First-principles data

Ti2SiGe (space group P2/m) by PBE => volume of the unit cell (4 atoms) 61.69 Å³
C2Ge2Si3Sn (space group Pmm2) by GFN1-xTB (tight binding) => unit-cell volume (8 atoms) 132.4 Å³